At the rev-vdW-DF2 level, SrPbSnI₆ (R3m, rhombohedral) shows a volume of the conventional unit cell (hexagonal axes, Z = 3) of 1149 Å³.
At the PBEsol level, Cs₂NaGaF₆ (Fm3̄m, cubic) shows a volume of the conventional unit cell (Z = 4) of 649.2 Å³ and a volume per atom of 16.23 Å³.
According to r2SCAN, LiRhBe (P4/nmm) has a volume of the conventional unit cell of 151.8 Å³ and a number of atoms in the cell of 12.
At the r2SCAN level, Y3Zn4Ga2 (C2/m) shows a volume of the conventional unit cell of 361.1 Å³ and a number of atoms in the cell of 18.
According to r2SCAN, Mg2Cu3O5 (Imm2) has a volume of the conventional unit cell of 228.7 Å³ and a number of formula units Z of 2.
According to r2SCAN+rVV10, La₅CuBi₃ (P6₃/mcm, hexagonal) has a volume of the conventional unit cell (18 atoms) of 559.8 Å³.
At the r2SCAN level, RbNaCd2P2 (P4mm) shows a volume of the conventional unit cell (6 atoms) of 156.9 Å³.
According to AM05, ZrPt₂O₆ (P3̄1m, trigonal) has a volume of the conventional unit cell of 102.9 Å³ and a number of atoms in the cell of 9.
At the r2SCAN level, Mo₃GaSi₅ (I4mm, tetragonal) shows a volume of the conventional unit cell (18 atoms) of 246.1 Å³.
At the r2SCAN level, Li2Mn3Cl2F8 (Cm) shows a volume of the conventional unit cell (Z = 2) of 429.9 Å³.
At the r2SCAN+rVV10 level, Ti₂Pt₂SeS₃Te₄ (P1, triclinic) shows a volume of the conventional unit cell of 278.5 Å³, a number of atoms in the cell of 12 and a volume per atom of 23.21 Å³.
At the r2SCAN+rVV10 level, Th₂SnS₅ (Pbam, orthorhombic) shows a volume of the conventional unit cell (16 atoms) of 368.3 Å³ and a volume per atom of 23.02 Å³.
According to PET-OMAD-S (machine-learned potential), Sn₂Ge₃SeTe₄ (Cm, monoclinic) has a volume of the conventional unit cell of 550.2 Å³ and a number of formula units Z of 2.
According to SevenNet-l3i5 (machine-learned potential), K₂CaSnO₄ (P2/m, monoclinic) has a volume of the conventional unit cell of 123.8 Å³ and a number of formula units Z of 1.
At the r2SCAN level, Ta₂N (Pnnm, orthorhombic) shows a volume of the conventional unit cell of 79.50 Å³, a number of atoms in the cell of 6 and a volume per atom of 13.25 Å³.
At the r2SCAN level, B2 TbCd shows a volume of the conventional unit cell of 52.30 Å³, a number of atoms in the cell of 2 and a volume per atom of 26.15 Å³.
According to r2SCAN+D3(BJ)-ATM, MoRu (Pm3̄m, cubic) (remark: doubtful) has a volume of the conventional unit cell (Z = 1) of 29.68 Å³.
At the WC level, AlTaO4 (Pbcn) shows a volume of the conventional unit cell (Z = 4) of 241.0 Å³ and a volume per atom of 10.04 Å³.
According to PBE+D3(BJ), W₂MoVS₈ (Pmm2, orthorhombic) has a volume of the conventional unit cell of 204.9 Å³ and a number of atoms in the cell of 12.
According to r2SCAN+rVV10, PdAu₂Sb₆ (P3̄1m, trigonal) has a volume of the conventional unit cell (Z = 1) of 228.6 Å³.
According to rev-vdW-DF2, CdCl2-type CoCl₂ (R3̄m, rhombohedral) has a volume of the conventional unit cell (hexagonal axes, Z = 3) of 179.5 Å³.
At the PET-OMat-S (machine-learned potential) level, ZrTiZnIn (P4mm, tetragonal) shows a volume of the conventional unit cell of 75.64 Å³ and a number of atoms in the cell of 4.
According to PET-OMAD-S (machine-learned potential), LiCsBr₂ (P4/mmm, tetragonal) has a volume of the conventional unit cell of 352.4 Å³ and a number of formula units Z of 3.
According to PBEsol, AuCu₃ (I4/mmm, tetragonal) has a volume of the conventional unit cell of 102.3 Å³ and a number of atoms in the cell of 8.